Calculated properties

tetragonal ZnHgSnGeP4 in I-4, tetragonal; SG4; hole eff. mass (directional harmonic avg.): 0.126 m_0; GH: 39.00 GPa; Young's modulus (Voigt–Reuss–Hill average): 99.87 GPa; elastic stiffness coefficient c11: 110.4 GPa; elastic stiffness coefficient c12: 58.53 GPa; elastic stiffness coefficient c13: 58.83 GPa
monoclinic C10H4Br4N2 in Cc, monoclinic, under 6 GPa pressure; r2SCAN+D3(BJ) (remark: doubtful); hole eff. mass (directional harmonic avg.): 2.063 m_0
C6H12N2PdS4 in P-1, at 6 GPa; rVV10; hole eff. mass (directional harmonic avg.): 2.025 m_0
monoclinic CoPSe4 in C2/m, monoclinic; vdW-DF-C09; hole eff. mass (directional harmonic avg.): 0.779 m_0
Cs2CrF4 in I4/mmm; OFR2 (remark: not the ground state; doubtful); hole eff. mass (directional harmonic avg.): 3.573 m_0
orthorhombic Li3NbS2Se2 in Cmm2, orthorhombic, (100) biaxial strain, ε = -0.8%; SCAN (remark: doubtful); hole eff. mass (directional harmonic avg.): 1.893 m_0
Mo3S4Se2 in Cm, at 6 GPa; r2SCAN+D3(BJ); hole eff. mass (directional harmonic avg.): 0.587 m_0
BiSbIn2O6 in R3; BEEF-vdW; hole eff. mass (directional harmonic avg.): 2.611 m_0; GH: 24.67 GPa; Young's modulus (Voigt–Reuss–Hill average): 63.15 GPa; highest Γ-point phonon frequency of the simulation cell: 594.0 cm⁻¹; mixing enthalpy with respect to R3c BiInO3 and R3c SbInO3: 13.23 meV atom⁻¹; Voigt-Reuss-Hill Poisson ratio ν_VRH: 0.280